Simulation summary

We ran r²SCAN on Sr3ZnSi2 in P2_1/c, #14 and found that its computed direct band gap is 0.82 eV.
We ran HSE on RbNaO in P4/nmm, #129 and found that its computed direct band gap is 3.80 eV and its computed SOC-corrected band gap is 3.66 eV.
We ran r²SCAN+rVV10 on C16H17IO3 in P-1, #2 and found that its computed direct band gap is 3.23 eV and its computed SOC-corrected band gap is 3.22 eV.
We ran HSE on LiBaAuS2 in P2/c, #13 and found that its computed direct band gap is 3.10 eV, its computed SOC-corrected band gap is 2.50 eV and its computed minimum direct band gap with spin-orbit coupling is 2.98 eV.
We ran HSE on strontium selenite in P2_1/c, #14 and found that its computed direct band gap is 5.90 eV and its computed SOC-corrected band gap is 5.88 eV.
We ran r²SCAN+rVV10 on Rb3Ag3P2 in R-3m, #166 and found that its computed direct band gap is 1.59 eV.
We ran r²SCAN+rVV10 on C8H12Cl2N6O4 in C2/c, #15 and found that its computed direct band gap is 1.76 eV.
We ran HSE on GaICl in C2/m, #12 and found that its computed direct band gap is 3.07 eV, its computed SOC-corrected band gap is 2.99 eV and its computed minimum direct band gap with spin-orbit coupling is 2.99 eV.
When Cr2AmF12 in P-1, #2 is calculated with r²SCAN+U+rVV10, the computed direct band gap is 0.33 eV and the computed SOC-corrected band gap is 0.35 eV.
When triclinic cerium pentaphosphate is calculated with HSE, the computed direct band gap is 4.75 eV.
When TaCu3Po4 in Fmm2, #42 is calculated with HSE, the computed direct band gap is 1.68 eV.
We ran r²SCAN+rVV10 on C14H13NO7 in P2_1, #4 and found that its computed direct band gap is 2.57 eV.
We ran r²SCAN+rVV10 on bromine pentafluoride in Cmc2_1, #36 and found that its computed direct band gap is 4.24 eV.
We ran HSE on Cs2NaPrF6 in Fm-3m, #225 (remark: 4f levels left out) and found that its computed direct band gap is 8.92 eV.
When CsCdAuS2 in Cmme is calculated with optB88-vdW, the computed direct band gap is 2.33 eV.
When Al4Sb2O9 in Pbam, #55 is calculated with HSE, the computed direct band gap is 4.23 eV, the computed SOC-corrected band gap is 4.12 eV and the computed minimum direct band gap with spin-orbit coupling is 4.21 eV.
We ran HSE on K2BeSiSe4 in Fddd, #70 and found that its computed direct band gap is 3.28 eV and its computed SOC-corrected band gap is 3.09 eV.
We ran r²SCAN+rVV10 on SrSn2Se4 in Fdd2 (remark: it relaxed far from the starting structure) and found that its computed direct band gap is 1.53 eV.
When C8H14N4S in P-1 is calculated with HSE, the computed direct band gap is 4.49 eV and the computed SOC-corrected band gap is 4.48 eV.
We ran HSE on BaMgI4 in Pnma and found that its computed direct band gap is 4.36 eV and its computed SOC-corrected band gap is 4.26 eV.
When Ca2MgIrO6 in C2/m, #12 is calculated with r²SCAN, the computed direct band gap is 0.70 eV and the computed SOC-corrected band gap is 0.36 eV.
We ran HSE on MnFeGaO4 in Imma and found that its computed direct band gap is 2.24 eV.
When Rb2CuBr5 in I4mm, #107 is calculated with r²SCAN+rVV10, the computed direct band gap is 0.57 eV.
When Zn5Co2O8 in R3m is calculated with r²SCAN+U, the computed direct band gap is 0.69 eV.